First-principles data

[DFT (PBEsol)] Al₂Ga₃InN₆ in P3m1, no. 156: volume of the conventional unit cell = 140.6 Å³, number of atoms in the cell = 12
[DFT (PBEsol)] MnBe₂ in P6₃/mmc, no. 194: volume of the conventional unit cell = 99.06 Å³, number of formula units Z = 4
[HSE06 hybrid DFT] Hg8Cd7SbO16 in C2/m: volume of the conventional unit cell (64 atoms) = 1060 Å³
[r²SCAN+SOC] HgRh₂Ca₂ in Immm, no. 71: volume of the conventional unit cell (10 atoms) = 214.0 Å³
[r2SCAN meta-GGA] ZrIrSi in Pnma: volume of the conventional unit cell = 192.4 Å³, number of formula units Z = 4
[r2SCAN meta-GGA] PdCs₃Sb in Cmcm, no. 63: volume of the conventional unit cell (20 atoms) = 915.6 Å³
[r²SCAN+rVV10] BaTl₂Te₂ in P3̄m1, no. 164: volume of the conventional unit cell (5 atoms) = 200.5 Å³
[r2SCAN meta-GGA] SnPd₃Mg in C2/c, no. 15: volume of the conventional unit cell = 325.8 Å³, number of formula units Z = 4, volume per atom = 16.29 Å³
[MACE-MPA-0 (machine-learned potential)] Al4Te2SeS in Pm: volume of the conventional unit cell (8 atoms) = 233.0 Å³
[r2SCAN meta-GGA] Se3MoO12 in P4: volume of the conventional unit cell (16 atoms) = 211.4 Å³
[HSE06 hybrid DFT] Ba3GeO in Imma: volume of the conventional unit cell (20 atoms) = 619.3 Å³
[HSE06 hybrid DFT] PbClBr in Pnma, no. 62: volume of the conventional unit cell (Z = 4) = 346.6 Å³, volume per atom = 28.89 Å³
[DFT (PBE)] AlAu in Pm3̄m, no. 221: volume of the conventional unit cell (2 atoms) = 33.48 Å³
[DFT (PBEsol)] delta-TiH₂: volume of the conventional unit cell = 83.79 Å³, number of atoms in the cell = 12, volume per atom = 6.983 Å³
[DFT (PBE)] LuPbKF₆ in P6̄, no. 174: volume of the conventional unit cell = 131.3 Å³, number of atoms in the cell = 9, volume per atom = 14.59 Å³
[r2SCAN meta-GGA] rock-salt ZrC: volume of the conventional unit cell (Z = 4) = 104.6 Å³
[r²SCAN+rVV10] HfAg₂Rb₂Se₄ in C222, no. 21: volume of the conventional unit cell (18 atoms) = 530.1 Å³, volume per atom = 29.45 Å³
[RPBE] BiIn₃ in Fm3̄m, no. 225: volume of the conventional unit cell (Z = 4) = 487.7 Å³
[SevenNet-l3i5 (machine-learned potential)] CoNiTe2 in P-3m1: volume of the conventional unit cell = 71.95 Å³, number of atoms in the cell = 4
[MACE-MPA-0 (machine-learned potential)] rutile-type NiF₂: volume of the conventional unit cell (6 atoms) = 68.01 Å³, volume per atom = 11.33 Å³
[CHGNet 0.3.0 (machine-learned potential)] NiGe in C2/m, no. 12: volume of the conventional unit cell (16 atoms) = 220.1 Å³, volume per atom = 13.76 Å³
[optB88-vdW] RhAuTe₂ in R3̄m, no. 166: volume of the conventional unit cell (hexagonal axes, Z = 3) = 329.9 Å³, volume per atom = 27.49 Å³
[r2SCAN meta-GGA] GdRb₃F₆ in C2/m, no. 12: volume of the conventional unit cell (20 atoms) = 429.4 Å³
[r2SCAN meta-GGA] Mo₆W₅V in Immm, no. 71: volume of the conventional unit cell (Z = 2) = 373.2 Å³
[DFT (PBE)] GeSnO₄ in P6₃mc, no. 186: volume of the conventional unit cell = 302.2 Å³, number of formula units Z = 2
[MACE-MPA-0 (machine-learned potential)] HgCoZr in P6̄2m, no. 189: volume of the conventional unit cell = 158.3 Å³, number of atoms in the cell = 9
[DFT-LDA] La4Se3S in Pm-3m: volume of the conventional unit cell = 210.2 Å³, number of atoms in the cell = 8
[r2SCAN meta-GGA] ZnAg₈Mg₂ in Imm2, no. 44: volume of the conventional unit cell = 389.0 Å³, number of formula units Z = 2
[MS-B86bl] Ti₃ZrSb₂P₂ in P3m1, no. 156: volume of the conventional unit cell = 149.9 Å³, number of formula units Z = 1
[r2SCAN meta-GGA] MoTi₃Si₂ in Fmm2, no. 42: volume of the conventional unit cell = 361.6 Å³, number of formula units Z = 4
[r2SCAN meta-GGA] CsCl-type HgNd: volume of the conventional unit cell = 55.42 Å³, number of formula units Z = 1
[MS1] Al₅Rh in P6̄2m, no. 189: volume of the conventional unit cell (Z = 1) = 90.68 Å³, volume per atom = 15.11 Å³